Computed values

DFT (r2SCAN) run on Co1 Fe2 Mn1 Ni6 Pd6 [I4mm] (remark: another spin order may be lower) finished: magnetic moment = 18.72 μB per formula unit
r²SCAN+rVV10 run on Ca1 Ir1 Sn1 [Pnma] finished: magnetic moment = 0.00 μB per formula unit
HSEsol run on Li3BiF6 [P63/m] finished: magnetic moment = 0.00 μB per formula unit
DFT (r2SCAN) run on Bi3 Ni1 O6 [P31c] (remark: another spin order may be lower) finished: magnetic moment = 3.0 μB per formula unit
HSE06+D3 run on wurtzite BAs [P63mc] finished: magnetic moment = 0.00 μB per formula unit
DFT-LDA run on Hf2 N5 Ti2 V1 [Imm2] finished: magnetic moment = 0.00 μB per formula unit
DFT (r2SCAN) run on Ti2MnFeCo4 [P4/mmm] finished: magnetic moment = 10.83 μB per formula unit
DFT (r2SCAN) run on P2 Th1 [P2₁/m] finished: magnetic moment = 0.00 μB per formula unit
r²SCAN+rVV10 run on Ge1 I4 Tl2 [Pbca] finished: magnetic moment = 0.00 μB per formula unit
DFT (PBE) run on Hf1 La1 O6 Ta1 [P312] finished: magnetic moment = 0.00 μB per formula unit
DFT (r2SCAN) run on GaNbO4 [Cmmm] finished: magnetic moment = 0.00 μB per formula unit
r²SCAN+rVV10 run on Co1 Te1 Y1 [F4̄3m] finished: magnetic moment = 0.00 μB per formula unit